Calculated properties

MgHg2ZnSe4 [Pmm2] by MACE-MPA-0 (machine-learned potential) -> conventional cell volume 224.9 Å³, number of atoms in the cell 8
InGaAl4Sb4As2 [Cm] by hybrid DFT (HSE06) -> volume of the conventional unit cell 671.0 Å³, number of formula units Z 2